Calculated properties

We ran r2SCAN on tetragonal CrRh$_{2}$Ir (P4/mmm) and found that its intraband plasma frequency is 6.76 eV, its root-mean-square Fermi velocity is 5.03 ×10⁵ m/s, its ρ·λ is 6.01 ×10⁻¹⁶ Ω m², its smallest intraband plasma frequency is 6.75 eV, its highest plasma frequency ω$_{p}$ in any direction is 6.77 eV and its best-axis ρλ is 5.99 ×10⁻¹⁶ Ω m².
We ran r2SCAN on Y2Au4Zn5 (Fmmm) and found that its intraband plasma frequency is 2.79 eV, its root-mean-square Fermi velocity is 4.58 ×10⁵ m/s, its ρ·λ is 31.9 ×10⁻¹⁶ Ω m², its smallest intraband plasma frequency is 2.28 eV, its highest plasma frequency ω$_{p}$ in any direction is 3.06 eV and its best-axis ρλ is 25.9 ×10⁻¹⁶ Ω m².
We ran r2SCAN on orthorhombic Fe$_{2}$NiPt (Pmmm) and found that its intraband plasma frequency is 6.34 eV, its root-mean-square Fermi velocity is 5.69 ×10⁵ m/s, its ρ·λ is 8.44 ×10⁻¹⁶ Ω m², its smallest intraband plasma frequency is 6.19 eV, its highest plasma frequency ω$_{p}$ in any direction is 6.42 eV and its best-axis ρλ is 7.77 ×10⁻¹⁶ Ω m².
We ran r2SCAN on rhombohedral YCo$_{3}$H$_{2}$ (R$\bar{3}$m) and found that its intraband plasma frequency is 2.46 eV, its root-mean-square Fermi velocity is 3.10 ×10⁵ m/s, its ρ·λ is 28.9 ×10⁻¹⁶ Ω m², its smallest intraband plasma frequency is 1.08 eV, its highest plasma frequency ω$_{p}$ in any direction is 2.91 eV and its best-axis ρλ is 20.8 ×10⁻¹⁶ Ω m².
When tetragonal LaNiRhSbP (P4/nmm) is calculated with r2SCAN, the intraband plasma frequency is 2.23 eV, the root-mean-square Fermi velocity is 3.16 ×10⁵ m/s, the ρ·λ is 37.7 ×10⁻¹⁶ Ω m², the smallest intraband plasma frequency is 1.89 eV, the highest plasma frequency ω$_{p}$ in any direction is 2.38 eV and the best-axis ρλ is 32.0 ×10⁻¹⁶ Ω m².
When tetragonal La$_{2}$MgNi$_{4}$Ge$_{3}$ (P$\bar{4}$m2) is calculated with r2SCAN, the intraband plasma frequency is 3.64 eV, the root-mean-square Fermi velocity is 4.10 ×10⁵ m/s, the ρ·λ is 15.9 ×10⁻¹⁶ Ω m², the smallest intraband plasma frequency is 2.75 eV, the highest plasma frequency ω$_{p}$ in any direction is 4.01 eV and the best-axis ρλ is 13.1 ×10⁻¹⁶ Ω m².
We ran r2SCAN on VMo2Cr6 (C2/m) and found that its intraband plasma frequency is 3.85 eV, its root-mean-square Fermi velocity is 4.66 ×10⁵ m/s, its ρ·λ is 17.0 ×10⁻¹⁶ Ω m², its smallest intraband plasma frequency is 3.25 eV, its highest plasma frequency ω$_{p}$ in any direction is 4.74 eV and its best-axis ρλ is 11.5 ×10⁻¹⁶ Ω m².
When orthorhombic Nb$_{2}$W$_{3}$Mo (Cmmm) is calculated with r2SCAN, the intraband plasma frequency is 7.14 eV, the root-mean-square Fermi velocity is 8.58 ×10⁵ m/s, the ρ·λ is 8.80 ×10⁻¹⁶ Ω m², the smallest intraband plasma frequency is 6.78 eV, the highest plasma frequency ω$_{p}$ in any direction is 7.51 eV and the best-axis ρλ is 8.07 ×10⁻¹⁶ Ω m².
We ran r2SCAN on orthorhombic Y$_{2}$CoSn$_{4}$ (Amm2) and found that its intraband plasma frequency is 2.92 eV, its root-mean-square Fermi velocity is 3.73 ×10⁵ m/s, its ρ·λ is 23.1 ×10⁻¹⁶ Ω m², its smallest intraband plasma frequency is 1.95 eV, its highest plasma frequency ω$_{p}$ in any direction is 3.39 eV and its best-axis ρλ is 17.3 ×10⁻¹⁶ Ω m².
We ran r2SCAN on rhombohedral V$_{8}$W$_{5}$ (R$\bar{3}$m) and found that its intraband plasma frequency is 2.50 eV, its root-mean-square Fermi velocity is 2.58 ×10⁵ m/s, its ρ·λ is 22.8 ×10⁻¹⁶ Ω m², its smallest intraband plasma frequency is 2.47 eV, its highest plasma frequency ω$_{p}$ in any direction is 2.51 eV and its best-axis ρλ is 21.5 ×10⁻¹⁶ Ω m².
We ran r2SCAN on tetragonal Ba$_{2}$AuIn$_{4}$Ge$_{3}$ (P$\bar{4}$m2) and found that its intraband plasma frequency is 2.75 eV, its root-mean-square Fermi velocity is 4.84 ×10⁵ m/s, its ρ·λ is 35.8 ×10⁻¹⁶ Ω m², its smallest intraband plasma frequency is 1.11 eV, its highest plasma frequency ω$_{p}$ in any direction is 3.28 eV and its best-axis ρλ is 26.0 ×10⁻¹⁶ Ω m².
When orthorhombic ScTi$_{2}$N$_{2}$ (Immm) is calculated with r2SCAN, the intraband plasma frequency is 3.96 eV, the root-mean-square Fermi velocity is 3.76 ×10⁵ m/s, the ρ·λ is 12.6 ×10⁻¹⁶ Ω m², the smallest intraband plasma frequency is 3.77 eV, the highest plasma frequency ω$_{p}$ in any direction is 4.27 eV and the best-axis ρλ is 11.0 ×10⁻¹⁶ Ω m².
When orthorhombic Mn$_{2}$Pd$_{8}$P (Immm) is calculated with r2SCAN, the intraband plasma frequency is 3.37 eV, the root-mean-square Fermi velocity is 4.52 ×10⁵ m/s, the ρ·λ is 20.8 ×10⁻¹⁶ Ω m², the smallest intraband plasma frequency is 2.56 eV, the highest plasma frequency ω$_{p}$ in any direction is 3.88 eV and the best-axis ρλ is 15.9 ×10⁻¹⁶ Ω m².
When Y2NiPd3Al4 (P-4m2) is calculated with r2SCAN, the intraband plasma frequency is 5.02 eV, the root-mean-square Fermi velocity is 5.11 ×10⁵ m/s, the ρ·λ is 10.7 ×10⁻¹⁶ Ω m², the smallest intraband plasma frequency is 3.96 eV, the highest plasma frequency ω$_{p}$ in any direction is 5.47 eV and the best-axis ρλ is 8.66 ×10⁻¹⁶ Ω m².
We ran r²SCAN+rVV10 on monoclinic TiAsSe$_{4}$ (C2/m) and found that its intraband plasma frequency is 2.87 eV, its root-mean-square Fermi velocity is 3.92 ×10⁵ m/s, its ρ·λ is 26.1 ×10⁻¹⁶ Ω m², its smallest intraband plasma frequency is 1.40 eV, its highest plasma frequency ω$_{p}$ in any direction is 3.93 eV and its best-axis ρλ is 13.9 ×10⁻¹⁶ Ω m².
We ran r2SCAN on Ca2AgGe (P4/mmm) and found that its intraband plasma frequency is 5.20 eV, its root-mean-square Fermi velocity is 8.40 ×10⁵ m/s, its ρ·λ is 16.0 ×10⁻¹⁶ Ω m², its smallest intraband plasma frequency is 2.54 eV, its highest plasma frequency ω$_{p}$ in any direction is 6.12 eV and its best-axis ρλ is 11.6 ×10⁻¹⁶ Ω m².